Tb2CrN4 (terbium chromium nitride) (P21/m, monoclinic) by HSE06 hybrid DFT (remark: 4f levels left out) => calculated lowest direct bandgap 2.30 eV
AgI (F-43m) by HSE06 hybrid DFT => calculated band gap 2.50 eV; vs measured: band gap = 2.85 eV (γ)
PtGe2Te2Se2 (C2/m, monoclinic) by r²SCAN + spin-orbit coupling (remark: The undoped crystal's own electrons and holes change the coefficient by 10 μV/K or more up to 10¹⁸ per cm³ at 300 K, up to 10¹⁹ at 600 K and up to 10²⁰ at 900 K, and the second set's often at heavier doping and lower temperature too. Those values, of which some even have their sign reversed, hang on the gap, and on giving electrons and holes the same relaxation time. r2SCAN usually makes a gap too narrow. HSE06 gives these bands a gap of 0.40 eV) => thermopower of the undoped material at 300 K assuming DOS-proportional scattering -216 uV/K, thermopower of the undoped material at 600 K assuming DOS-proportional scattering -116 uV/K, thermopower of the undoped material at 900 K assuming DOS-proportional scattering -71 uV/K
BaNiCuSi (barium nickel copper silicide) (P-6m2, hexagonal) by r2SCAN meta-GGA => shortest Ni–Si distance 2.37 angstrom, shortest Cu–Si distance 2.40 angstrom, shortest Ba–Ni distance 3.10 angstrom, shortest Ba–Cu distance 3.16 angstrom
amorphous InGaZnO4, As on Ga's site, mean over sites by HSE06 hybrid DFT (remark: this method failed its lab check; a learned potential made the glass) => defect U_eff, charge state +1 -1.42 eV
AcZn2PN4 (I-42m, tetragonal) by r2SCAN meta-GGA => volume per atom 12.5 Å³ per atom
Fe3Al2Si3 (iron aluminum silicide) (P-1, triclinic), In_Si, 2i site at (0.46, 0.59, 0.65), under the growth conditions most favorable for the defect by r²SCAN with HSE06 band edges (remark: further charges may be stable) => defect formation energy of the -1 charge state for E_F at the valence band edge 1.94 eV, defect formation energy of the -2 charge state for E_F at the valence band edge 2.55 eV
D022 niobium trialuminide (I4/mmm, tetragonal), Pd_Nb, site fraction 1/9 by vdW-DF2 => average DOS within approximately ±0.4 eV of the Fermi level 0.216 states/eV per atom
intermetallic SrRhIrGa2 (I-4m2, tetragonal) by r2SCAN meta-GGA => ratio of absorption cross-section to particle volume for a small sphere suspended in water at wavelengths of 400 to 700 nm 19 μm²/μm³, ratio of absorption cross-section to particle volume for a small sphere suspended in water at wavelengths of 700 to 1350 nm 3.9 μm²/μm³
Rh2HfGa (P4/mmm) by r2SCAN meta-GGA => interband imaginary permittivity ε″ at 0.5 eV 34, interband imaginary permittivity ε″ at 0.75 eV 29, interband imaginary permittivity ε″ at 1 eV 12, interband imaginary permittivity ε″ at 1.25 eV 11, interband imaginary permittivity ε″ at 1.5 eV 12, interband imaginary permittivity ε″ at 2 eV 19
AuIn6Ge2 (P-62m) by r2SCAN meta-GGA => calculated E_g^SOC 0.00 eV
sinoite (disilicon dinitride oxide), C_N–V_O center by PBE0 (remark: at or just beyond a band edge in HSE06) => charge-state transition level (-2/-3) referenced to the VBM 7.12 eV, charge-state transition level (-2/-3) under the CBM 0.24 eV
Hg3VO2F6 (C2/m) by r²SCAN+U+rVV10 => electron effective mass along b 0.51 m0, electron effective mass m_e* at 22° to [101] 0.52 m0, electron effective mass m_e* at 2° to [10−1] 1.5 m0
Ag6Cd3Sb4Se9S3 (R3, rhombohedral) by HSE06 hybrid DFT => calculated lowest direct bandgap 1.53 eV, calculated E_g^SOC 1.46 eV
AuLiCu2 (P4/mmm) by LAK => average DOS within approximately ±0.2 eV of the Fermi level 0.307 states/eV per atom, average Fermi velocity 8.068 10⁵ m/s
RhIrPdPt (R3m) by r2SCAN meta-GGA => mean Bader basin volume V_Bader of Rh 13.3 Å3, mean Bader basin volume V_Bader of Ir 15.0 Å3, mean Bader basin volume V_Bader of Pd 14.1 Å3, mean Bader basin volume V_Bader of Pt 15.8 Å3
intermetallic Ca6GaAl (I4/mmm, tetragonal) by r2SCAN meta-GGA => shortest Ca–Al distance 3.20 angstrom, shortest Ca–Ga distance 3.20 angstrom, closest Ca–Ca contact distance 3.57 angstrom
TbPdGa2 (Cmcm) by r2SCAN meta-GGA => interband imaginary permittivity ε″ at 0.5 eV 32, interband imaginary permittivity ε″ at 0.75 eV 28, interband imaginary permittivity ε″ at 1 eV 34, interband imaginary permittivity ε″ at 1.25 eV 31, interband imaginary permittivity ε″ at 1.5 eV 24, interband imaginary permittivity ε″ at 2 eV 17
intermetallic VW4Mo2 (P-1, triclinic) by r2SCAN meta-GGA => mean Bader basin volume V_Bader of V 10.7 Å3, mean Bader basin volume V_Bader of W 16.7 Å3, mean Bader basin volume V_Bader of Mo 15.4 Å3
Na2LaCeF8 (sodium lanthanum cerium fluoride) (I-4m2, tetragonal) by r²SCAN+U => E_above_hull 27 meV/atom, density ρ 4.44 g/cc
SrAg2V4O12 (P4/nbm) by r2SCAN meta-GGA => magnetization M 0.00 Bohr magnetons per atom
AuZr7O16 (gold zirconium oxide) (P1, triclinic) by r2SCAN meta-GGA => elastic shear modulus 97 GPa, Young modulus 251 GPa
AgBiO2 (C2/m) by r2SCAN meta-GGA => mean Bader basin volume V_Bader of Ag 25.9 Å3, mean Bader basin volume V_Bader of Bi 20.1 Å3, mean Bader basin volume V_Bader of O 14.0 Å3
lanthanum diarsenide (P21/c, monoclinic), absolute temperature 600 K by r²SCAN+rVV10 => upper cut-off frequency enclosing 50% of the integrated spectral thermal conductivity κ(ω) 47 cm^-1, upper cut-off frequency enclosing 90% of the integrated spectral thermal conductivity κ(ω) 108 cm^-1
Cs2SnNb6Cl18 (R-3) by r²SCAN+rVV10 => EFG V_zz (Cs) 2.83 ×10²¹ V/m², η of the EFG at Cs 0.00, magnitude of the Cs quadrupole coupling constant 0.234 MHz, highest Cs NQR frequency 0.050 MHz, EFG V_zz (Sn) -0.63 ×10²¹ V/m², η of the EFG at Sn 0.00
Na3Ca2TaO6 (sodium calcium tantalum oxide) (Fddd, orthorhombic), valence-band holes by HSE06 + spin-orbit coupling => largest ratio of power factor to scattering time at 300 K 15 ×10¹⁰ W/(m K² s), largest ratio of power factor to scattering time at 600 K 18 ×10¹⁰ W/(m K² s)
intermetallic Cr2PdPt9 (P4/mmm, tetragonal) by r2SCAN meta-GGA => average Bader charge of Cr 1.21 e, average Bader charge of Pd 0.16 e, average Bader charge of Pt -0.29 e
Ba2CuAu6Ga (R-3m) by r2SCAN meta-GGA => calculated E_g^SOC 0.00 eV
Rb2NaDyCl6 (rubidium sodium dysprosium chloride) (Fm-3m, cubic) by r²SCAN+rVV10 (remark: 4f levels left out) => E_above_hull 15 meV/atom, density ρ 3.24 g/cc
Ca2Co12P7 (calcium cobalt phosphide) (P-6, hexagonal) by r2SCAN meta-GGA => ω_p 1.38 eV, rms electron group velocity at E_F 1.99 ×10⁵ m/s, ρ_0 × λ 55.9 ×10⁻¹⁶ Ω m², minimum plasma frequency 0.88 eV, largest principal value of ω_p 2.04 eV, ρλ product along the best axis 27.6 ×10⁻¹⁶ Ω m²
ZnAl2Te3Se (P1, triclinic) by r²SCAN+rVV10 and r²SCAN => Frohlich constant for electrons 0.375, conduction-band polaron binding energy 12 meV, e⁻ polaron eff. mass 0.24 m0, hole Fröhlich coupling constant 0.628, E_b (hole polaron) 20 meV, mean polar LO phonon energy 32 meV
Y2Au3Si (Fmmm) by r2SCAN meta-GGA => density of states at the Fermi level 0.58 per eV per atom